orthorhombic W2InYN6 (space group Pmc21) by r2SCAN meta-GGA -> unit-cell volume (20 atoms) 246.2 Å³
rhombohedral AlBeAsTe (space group R3m) by r2SCAN meta-GGA -> unit cell volume (hexagonal axes) 547.7 Å³, number of atoms in the cell 24
rhombohedral CClN (space group R3m) by DFT-LDA -> unit cell volume (hexagonal axes) 156.6 Å³, number of formula units Z 3
monoclinic Ni8CoFe3 (space group P2/m) by DFT-LDA -> conventional cell volume 122.7 Å³, number of formula units Z 1